Simulation summary

Hole transport in orthorhombic ordered W<sub>0.5</sub>Mo<sub>0.5</sub>S<sub>2</sub> (Amm2, No. 38) was studied in HSE06+SOC, where its thermopower at 300 K for a doping level of 1e+18 cm⁻³ equals 449 μV/K, its thermopower at 300 K for a doping level of 1e+19 cm⁻³ equals 255 μV/K, its thermopower at 300 K for a doping level of 1e+20 cm⁻³ equals 94 μV/K and its thermopower at 300 K for a doping level of 1e+21 cm⁻³ equals 34 μV/K.

Within r2SCAN+SOC, hole transport in rhombohedral potassium copper antimonide K<sub>5</sub>CuSb<sub>2</sub> (R-3m, No. 166) (remark: The undoped crystal's own electrons and holes change the coefficient by 10 μV/K or more up to 10¹⁸ per cm³ at 900 K, and the second set's often at heavier doping and lower temperature too. Those values hang on the gap, and on giving electrons and holes the same relaxation time. r2SCAN usually makes a gap too narrow. HSE06 gives these bands a gap of 1.34 eV) is found to have a thermopower at 300 K for a doping level of 1e+18 cm⁻³ of 534 μV/K, a thermopower at 300 K for a doping level of 1e+19 cm⁻³ of 339 μV/K, a thermopower at 300 K for a doping level of 1e+20 cm⁻³ of 170 μV/K and a thermopower at 300 K for a doping level of 1e+21 cm⁻³ of 95 μV/K.

Within HSE06+SOC, hole transport in tetragonal ordered Cd<sub>0.2</sub>Zn<sub>0.8</sub>Se (I-4m2, No. 119) is found to have a thermopower at 300 K for a doping level of 1e+18 cm⁻³ of 481 μV/K, a thermopower at 300 K for a doping level of 1e+19 cm⁻³ of 292 μV/K, a thermopower at 300 K for a doping level of 1e+20 cm⁻³ of 132 μV/K and a thermopower at 300 K for a doping level of 1e+21 cm⁻³ of 35 μV/K.

Hole transport in tetragonal Cu1 Dy1 O1 Se1 (P4/nmm, No. 129) was studied in r2SCAN+SOC, where its thermopower at 300 K for a doping level of 1e+18 cm⁻³ equals 525 μV/K, its thermopower at 300 K for a doping level of 1e+19 cm⁻³ equals 334 μV/K, its thermopower at 300 K for a doping level of 1e+20 cm⁻³ equals 177 μV/K and its thermopower at 300 K for a doping level of 1e+21 cm⁻³ equals 67 μV/K.